- WMoN2 [P3m1]: PBEsol unit cell volume 46.09 Å³, number of formula units Z 1, volume per atom 11.52 Å³